[SOGGA] Mg₂NaP₂Rb (space group #99), point defect Sr(Rb), 1 in 8 (remark: doubtful): total spin moment ms of the cell = 0.494 μB, highest spin magnetic moment among all atomic sites = 0.015 μB
[r²SCAN] Cu₂OSc₆ (space group #14): incompressibility = 87 GPa
[HSE06] BaHfO₆SnSr (space group #216): calculated energy gap = 5.8 eV
[PBEsol+DMFT] GeNi₅ (space group #65): largest local d moment surviving at long times in the paramagnet = 0.178 μB, largest instantaneous d-electron local moment = 1.021 μB, quasiparticle mass enhancement = 1.752
[r²SCAN] Al₄NiRh₅ (space group #123): interband ε2 at 0.5 eV = 32, interband ε2 at 0.75 eV = 25, interband ε2 at 1 eV = 31, interband ε2 at 1.25 eV = 28, interband ε2 at 1.5 eV = 27, interband ε2 at 2 eV = 23
[r2SCAN + spin-orbit coupling] CdSe₂Zn (space group #115): σ/τ (undoped, 900 K) = 0.0022 ×10¹⁸ per Ω m s
[the study of a defect (r2SCAN, against HSE06's band edges)] InAlN2 (space group Pna21), Zn on Al's site: ΔEf of the defect at midgap under optimal growth conditions for its formation = 1.60 eV, ΔHf of the defect at EF = E_VBM + Eg/2 on its energetically preferred site, in its most favorable growth limit = 1.60 eV
[r²SCAN] Fr₂N₂O₅ (space group #46): conduction-band density-of-states effective mass = 7.7 m0, effective density of states at the conduction band edge at 300 K = 5.4e+20 cm^-3, energy difference between the first and second conduction bands = 0.00 eV, hole effective mass mp* = 44 m0, valence-band density-of-states effective mass = 21 m0, 300 K effective density of valence-band states NV = 2.4e+21 cm^-3
[r2SCAN shifted to the HSE06 gap] Li₄Se₈Sn₃ (space group #166): calculated optical absorption onset relative to Eg = 0.39 eV, direct absorption onset at α = 10 μm⁻¹ = 2.44 eV, coefficient of direct absorption for 589 nm light = 7.1 per μm, ideal solar cell efficiency for a 0.5 μm thick absorber with direct absorption only = 23.3 %
[r²SCAN] A15 Mo3Si (space group Pm-3n): Mo 4d projected DOS at the Fermi level (states/eV per Mo atom) = 0.51, Si 3p projected DOS at the Fermi level (states/eV per Si atom) = 0.11
[r2SCAN+rVV10] amorphous H50Si30N20 at 1.970 g/cm³ (remark: a learned potential made the glass; this method failed its lab check; its conductivities tend to be low): vibrational thermal conductivity at 600 K in the Allen–Feldman model = 0.757 W m⁻¹ K⁻¹
[r²SCAN] LuPdSn (space group #189), Sn-119 Moessbauer spectrometry: isomeric shift of Sn referred to CaSnO₃ or SnO₂ = 1.67 mm/s, Sn quadrupole splitting = 0.73 mm/s, EFG Vzz (Sn) = -8.30 ×10²¹ V/m², EFG asymmetry parameter η at the Sn site = 0.65
[r²SCAN] CaCl₂I₂Rb₂ (space group #139) (remark: without LO-TO splitting): highest phonon wavenumber at q = 0 (without LO–TO splitting) = 277 cm-1
[HSE06] ZnBeS2 (space group Pca21): calculated minimum direct band gap = 4.42 eV, density = 3.41 g/cm3, E_hull (compound itself excluded from the hull) = 18 meV per atom
[r2SCAN+rVV10] C₁₀H₈N₂O₂S (space group #2): C 2p orbital occupancy per atom = 2.7, C 2p-band center vs. VBM (occupied states) = -4.65 eV, H 1s orbital occupancy per atom = 0.7, H 1s-band center vs. VBM (occupied states) = -5.20 eV, O 2p orbital occupancy per atom = 4.7, O 2p-band center vs. VBM (occupied states) = -2.96 eV
[LDA] Pb₂S₃SeSn₂ (space group #166) (remark: without LO-TO splitting): highest phonon wavenumber at q = 0 (without LO–TO splitting) = 233 cm-1
[r²SCAN] InLaPd₂ (101̄0) (space group #194), terminated by LaPd₂ over LaPd₂: WF = 3.1 eV
[DD-r2SCANH] hexagonal Ga2S3 (space group P61), Ge substituting for S (site 3 of 3), 1 in 18: calculated width of the largest electronic gap close to EF = 2.398 eV, calculated gap between the highest occupied and lowest unoccupied levels = 2.398 eV [observed: undoped Ga2S3 (α, monoclinic, Cc): optical gap 3.44 eV]
[r²SCAN] B₅LaO₁₀Zn (001) (space group #14), terminated by BO (out of BO₂) over O (out of BO₂) and B, from the bulk band edges: CBM depth below vacuum = 1.9 eV
[r²SCAN] La2Te4O11 (space group C2/c), at 300 K: median group velocity vg of the heat carriers in the direction of maximum thermal conductivity = 1.8 km/s, median heat-carrier lifetime in the most thermally conductive direction = 7.7 ps
[HSE06] AlO₄V (space group #2), point defect F(O), site 2i at 0.25 0.8 0.53 (remark: further charges may be stable): (+1/0) donor level above the valence band = 2.39 eV, (+1/0) donor level below the conduction band = 2.33 eV
[a photodiode's simulation (drift-diffusion, with HSE06's gap and carriers and r2SCAN+rVV10's spectrum)] SiSe (space group Cmc21): photodiode cut-off frequency = 12.60 GHz, bandwidth-efficiency product (BEP) = 11.79 GHz, photodiode saturation current density = 3231.9 A/cm², QE at 940 nm = 94 %
[r²SCAN] Cu₃Pd₂Zn (space group #12): Drude plasma energy ħΩ_p = 5.88 eV, Fermi-surface rms average of vF = 7.75 ×10⁵ m/s, bulk resistivity × electron mean free path = 11.7 ×10⁻¹⁶ Ω m², minimum unscreened plasma frequency = 5.21 eV, ħω_p (max) = 6.42 eV, ρλ product along the best axis = 9.63 ×10⁻¹⁶ Ω m²
[PET-OMat, Reuss's bound at 300 K, on a structure that the potential relaxed and DFT didn't] rhodochrosite (CMnO₃): incompressibility = 85 GPa [observed: bulk modulus 114 GPa (rhodochrosite, 300 K)]